Calculated properties

Within r²SCAN, BaPbTeO6 in P312, no. 149 is found to have an electron effective mass of 0.50 m₀. Within r²SCAN, Ba2Ni2Cu in Immm is found to have a Bader partial charge averaged over Ba sites of 1.03 e, a Bader partial charge averaged over Ni sites of -0.76 e and a Bader partial charge averaged over Cu sites of -0.53 e. Within PBE0, the boron-carbon pair (B_Al–C_N) in AlN (remark: B_Al–C_N(+5) has rearranged away from the named sites; B_Al–C_N(+5) may not be converged; C_N(+4) may not be converged) is found to have a binding energy of the complex for (B_Al–C_N)⁵⁺ from B_Al⁺ + C_N⁴⁺ (energy cost of separating the pair) of 2.95 eV. C10H10Au2Cl2N2S2 in P-1, no. 2 was studied in rVV10 (remark: without LO-TO splitting), where its ω_max(Γ) equals 3385 cm^-1. Within r2SCAN+rVV10, KNiPS4 in P42/mnm, no. 136 is found to have a B/G of 2.64, a speed of sound (longitudinal) of 3.63 km/s, a transverse speed of sound of 1.82 km/s, a Debye sound velocity vD of 2.04 km/s, a Debye temperature θD of 206 K and an amorphous limit of the lattice thermal conductivity of 0.47 W/(m·K). Cs2Pd(NO2)2Cl2 in P-1 was studied in r²SCAN, where its electron effective mass equals 3.00 m₀. Cu3MgSi4O12 in Pmna (double counting: following, bands: r2scan, kelvin: 600) was studied in r2SCAN+DMFT at 600 K, where its magnetic-ion contribution to the states at the poorer edge of the DMFT gap (0 if there is no gap or a wide band sets it) equals 45 %. Within HSE, Cs4KTl3Br8 in R-3m, no. 166 is found to have a calculated band-gap energy of 4.23 eV. Zr2AlSi in Pmmn was studied in r²SCAN, where its electronic DOS at the Fermi energy equals 0.48 per eV per atom. Within SevenNet-l3i5 (machine-learned potential), Cu2ScInO4 in R-3m, no. 166 is found to have an arithmetic mean of the Voigt and Reuss shear moduli of 37.30 GPa, a Hill-averaged Young's modulus of 101.8 GPa, a single-crystal elastic constant C11 of 163.0 GPa, a single-crystal elastic constant C12 of 70.60 GPa, a single-crystal elastic constant C13 of 98.37 GPa and a single-crystal elastic constant C33 of 348.9 GPa. Within r2SCAN+rVV10 with HSE06 band edges, a gallium vacancy defect in Sr2GaAlSe5 in Cmc21, no. 36 (in the growth limit that most favours this defect) (remark: further charges may be stable) is found to have a defect formation energy at the valence band maximum (q = +3) of 0.07 eV, a defect formation energy at the valence band maximum (q = +1) of 1.00 eV, a defect formation energy at the valence band maximum (q = 0) of 2.03 eV, a defect formation energy at the valence band maximum (q = -1) of 2.31 eV, a defect formation energy at the valence band maximum (q = -2) of 3.61 eV and a defect formation energy at the valence band maximum (q = -3) of 5.21 eV. Fe2Co3 in I4/mmm was studied in r²SCAN, where its mean atomic volume equals 11.3 A^3/atom. Mg3WN3 in Cmcm, no. 63 was studied in r²SCAN, where its B/G equals 1.53, its speed of sound (longitudinal) equals 6.66 km/s, its transverse speed of sound equals 3.94 km/s, its Debye sound velocity vD equals 4.36 km/s, its Debye temperature θD equals 575 K and its amorphous limit of the lattice thermal conductivity equals 1.6 W/(m·K). Co_i migration in SnO2 (rutile, q=+3) was studied in CCSD(T) embedded in RPA+ (remark: At the highest saddle the closed shell isn't the lowest electronic state; If the spin changes on the way, to 2 unpaired electrons, the barrier in r2SCAN could be as low as 1.11 eV; If the spin changes on the way, to 2 unpaired electrons, the barrier in HSE06 could be as low as 0.92 eV; If the spin changes on the way, to 4 unpaired electrons, the barrier in r2SCAN in the smaller cell could be as low as 1.18 eV; HSE06's own value at that k-point differs by 0.38 eV from that with the cell's usual sampling, so the defect's levels disperse or its state differs; The program warned of excitonic_instability; this method missed its lab check), where its migration barrier along [0 0 1] equals 2.20 eV. Within r2SCAN+rVV10, C12H10HgSe2 in P21/c is found to have a calculated direct band gap of 2.50 eV and a calculated energy gap including spin-orbit interaction of 2.31 eV. Within GGA-PBEsol, RuSb in Pnma is found to have a DOS within ~0.4 eV of EF of 0.878 states/eV per atom. Ba4Pt3 in I-43d, no. 220 was studied in r²SCAN, where its N_5d(EF) of Ba in states/(eV·Ba atom) equals 0.53 and its N_5d(EF) of Pt in states/(eV·Pt atom) equals 0.071. Within HSE, SnGe in P63mc, no. 186 is found to have a density ρ of 5.53 g cm⁻³ and a decomposition energy (negative if stable) of 47 meV atom⁻¹. Within r²SCAN, Li2AgRhCl6 in R3, no. 146 is found to have an energy above the hull (EAH) of 23 meV atom⁻¹, a crystal binding energy relative to isolated atoms of 3.21 eV per atom and a density ρ of 3.61 g cm⁻³. Within HSE06+BSE, Y3ScO6 in R-3, no. 148 (at 4 GPa) is found to have an exciton binding energy (lowest direct state) of 0.714 eV and a n at 589 nm including e–h interaction of 2.062. CsCdVBr6 in C2, no. 5 was studied in r2SCAN+U+rVV10, where its maximum sphere-projected spin moment equals 1.85 Bohr magnetons. Ag2ZnSeBr2 in Cmc21 was studied in r2SCAN+rVV10, where its mean atomic volume equals 26.5 A^3/atom. Within r2SCAN+rVV10 shifted to the HSE06 gap, Rb2KGaCl6 in P-3m1, no. 164 is found to have a long-wavelength limit of the optical refractive index n∞ of 1.60, an electronic part of the relative permittivity (εel) of 2.57, a RI at 589 nm of 1.62, a Δn (long-wavelength limit) of 0.003, a Δn at 589 nm of 0.003 and a constringence of 42. Fe2IrPt6 in Fmmm was studied in r²SCAN, where its size of the spin moment per iron atom with spin-orbit interaction included equals 3.45 Bohr magnetons.